Simulation summary

Task: estimate the optB86b-vdW result for RhOF [P6_3mc].
Answer: conventional cell volume 72.42 Å³ and number of atoms in the cell 6

Task: estimate the r2SCAN result for tripotassium antimonide [P6_3/mmc].
Answer: conventional cell volume 344.1 Å³ and number of formula units Z 2

Task: estimate the HSE06 result for ordered InAs0.8Sb0.2 [R3m].
Answer: conventional cell volume (hexagonal axes, 30 atoms) 893.3 Å³ and volume per atom 29.78 Å³

Q: What does r²SCAN+U give for Fe2Mo3O8 [P6_3mc]?
A: The conventional cell volume is 293.0 Å³ and the number of formula units Z is 2.

Q: What does MACE-MPA-0+D3(BJ) (machine-learned potential) give for Ba2SrO3 [Immm]?
A: The conventional cell volume (Z = 2) is 238.3 Å³.

Q: What does PET-MAD-S 1.6 (machine-learned potential) give for Au4NCl [I-4m2]?
A: The conventional cell volume (Z = 2) is 222.4 Å³.

Q: What does r2SCAN give for Y3Zn2Al2Si4As [R3m]?
A: The conventional cell volume (hexagonal axes, 36 atoms) is 742.3 Å³.

Task: estimate the Stillinger-Weber (force field) result for Zn3Se2Te [P3m1].
Answer: conventional cell volume (6 atoms) 148.5 Å³

Task: estimate the PBEsol result for ordered Hf0.5Zr0.5O2 [Pc].
Answer: conventional cell volume (12 atoms) 133.4 Å³

Task: estimate the r2SCAN result for Mg2RhAu [Fm-3m].
Answer: conventional cell volume (16 atoms) 253.0 Å³

Q: What does rVV10 give for PdNb2S6 [C2/m]?
A: The conventional cell volume is 359.3 Å³, the number of formula units Z is 2 and the volume per atom is 19.96 Å³.

Q: What does r2SCAN give for Fe2RhPt [Cmmm]?
A: The conventional cell volume (8 atoms) is 108.3 Å³ and the volume per atom is 13.54 Å³.

Task: estimate the r2SCAN result for ZrPtBi [F-43m].
Answer: conventional cell volume 282.1 Å³ and number of atoms in the cell 12

Q: What does PBEsol give for KInSn2O6 [P4/mmm]?
A: The conventional cell volume (10 atoms) is 130.6 Å³.

Q: What does r2SCAN give for LiCuSb [F-43m]?
A: The conventional cell volume (12 atoms) is 217.0 Å³.

Task: estimate the optB88-vdW result for Al2Ga2GeAs2Se [C2].
Answer: conventional cell volume 390.1 Å³, number of atoms in the cell 16 and volume per atom 24.38 Å³